Computed values

Q: What does r²SCAN+U give for monoclinic Mn2V3O8 (C2/m, monoclinic) (at T = 300 K)?
A: The lattice contribution to the thermal conductivity along a within one grain of size 100 nm is 3.4 W m⁻¹ K⁻¹, the grain-interior phonon thermal conductivity parallel to b at 100 nm grain size is 3.8 W m⁻¹ K⁻¹ and the κL along c in a single 100 nm grain is 4.8 W m⁻¹ K⁻¹.

Task: estimate the r²SCAN result for θ-Al2O3 (C2/m) (at 300 K).
Answer: lattice contribution to the thermal conductivity along a within one grain of size 100 nm 15 W m⁻¹ K⁻¹, grain-interior phonon thermal conductivity parallel to b at 100 nm grain size 34 W m⁻¹ K⁻¹ and κL along c in a single 100 nm grain 17 W m⁻¹ K⁻¹

Task: estimate the r²SCAN+rVV10 result for orthorhombic SrI2 (Pnma, orthorhombic) (at T = 300 K).
Answer: lattice contribution to the thermal conductivity along a within one grain of size 100 nm 0.64 W m⁻¹ K⁻¹, grain-interior phonon thermal conductivity parallel to b at 100 nm grain size 0.77 W m⁻¹ K⁻¹ and κL along c in a single 100 nm grain 0.77 W m⁻¹ K⁻¹

Task: estimate the r²SCAN+rVV10 result for Sr3Te2Se (P-3m1) (at 600 K).
Answer: lattice contribution to the thermal conductivity along a within one grain of size 100 nm 2.4 W m⁻¹ K⁻¹, grain-interior phonon thermal conductivity parallel to b at 100 nm grain size 2.4 W m⁻¹ K⁻¹ and κL along c in a single 100 nm grain 2.6 W m⁻¹ K⁻¹

Q: What does r²SCAN+U+rVV10 give for trigonal NiHfCl6 (P-31c, trigonal) (at T = 300 K)?
A: The lattice contribution to the thermal conductivity along a within one grain of size 100 nm is 2.2 W m⁻¹ K⁻¹, the grain-interior phonon thermal conductivity parallel to b at 100 nm grain size is 2.2 W m⁻¹ K⁻¹ and the κL along c in a single 100 nm grain is 0.57 W m⁻¹ K⁻¹.

Q: What does r²SCAN give for AgPd2S3 (P-3m1) (at 600 K)?
A: The lattice contribution to the thermal conductivity along a within one grain of size 100 nm is 1.0 W m⁻¹ K⁻¹, the grain-interior phonon thermal conductivity parallel to b at 100 nm grain size is 1.0 W m⁻¹ K⁻¹ and the κL along c in a single 100 nm grain is 0.37 W m⁻¹ K⁻¹.

Task: estimate the r²SCAN+rVV10 result for monoclinic BaAl2SnS6 (C2/c, monoclinic) (at T = 300 K).
Answer: lattice contribution to the thermal conductivity along a within one grain of size 100 nm 1.1 W m⁻¹ K⁻¹, grain-interior phonon thermal conductivity parallel to b at 100 nm grain size 1.1 W m⁻¹ K⁻¹ and κL along c in a single 100 nm grain 1.7 W m⁻¹ K⁻¹

Task: estimate the r²SCAN+rVV10 result for tetragonal Sr4SnS5 (I4, tetragonal) (at T = 300 K).
Answer: lattice contribution to the thermal conductivity along a within one grain of size 100 nm 1.5 W m⁻¹ K⁻¹, grain-interior phonon thermal conductivity parallel to b at 100 nm grain size 1.5 W m⁻¹ K⁻¹ and κL along c in a single 100 nm grain 1.7 W m⁻¹ K⁻¹